DFT results

At the PBEsol+DMFT level, monoclinic CoPtSe₄ (space group C2/m) shows an electronic heat capacity coefficient γ of 5.712 mJ/(mol K²).
According to r2SCAN, tetragonal TaCoAl₂ (space group P4/mmm) has an energy above hull of 42 meV/atom, a cohesive energy of 5.39 eV/atom, a states at Fermi level of 0.45 per eV per atom, an unenhanced Sommerfeld coefficient of 4.20 mJ/(mol K²), a density of 8.78 g/cm³ and a formation energy with spin-orbit coupling of -0.418 eV/atom.
At the PBEsol+DMFT level, monoclinic Co₃PtSe₄S₄ (space group C2/m) shows an electronic heat capacity coefficient γ of 14.98 mJ/(mol K²).
According to PBEsol+DMFT, β-Cr₂N has an electronic heat capacity coefficient γ of 12.462 mJ/(mol K²).